DFT results

1. V$_{2}$TiSb (P4$_{2}$/mmc, No. 131): PBEsol+DMFT calculated band gap 0.0 eV